DFT results

According to the study of a defect in HSE06 (with r2SCAN+rVV10's lattice and size correction), a substitutional ruthenium impurity at the bismuth site in tetradymite (Bi14Te13S8) in R-3, no. 148 has a HSE06 donor charge transition level below the conduction band minimum of 0.73 eV, an acceptor transition level of the defect above the valence band maximum (HSE06) of 0.62 eV and a deepest defect level from the nearest band edge (HSE06) of 0.21 eV.
According to a hydrogen-like model (on r2SCAN+rVV10's band mass), interstitial hydrogen in HgAg2GeTe2S2 in C2, no. 5 (remark: a hydrogen-like estimate) has a HSE06 donor charge transition level below the conduction band minimum of 0.01 eV and a deepest defect level from the nearest band edge (HSE06) of 0.01 eV.
At the the study of a defect in HSE06 (with r2SCAN's lattice and size correction) level, interstitial Li in Bi3VO7 in P-1 shows a HSE06 donor charge transition level below the conduction band minimum of 1.28 eV, an acceptor transition level of the defect above the valence band maximum (HSE06) of 3.19 eV and a deepest defect level from the nearest band edge (HSE06) of 1.28 eV.